DFT results

AlAu₃Pd₃ (Cmmm) | DFT-r2SCAN | number of electrons in occupied 4d states per Pd atom 9.4 | mean energy of the filled palladium 4d states measured from the Fermi level -2.83 eV | number of electrons in occupied 5d states per Au atom 9.7 | mean energy of the filled gold 5d states measured from the Fermi level -4.06 eV | number of electrons in occupied 3p states per Al atom 2.0 | mean energy of the filled aluminum 3p states measured from the Fermi level -4.12 eV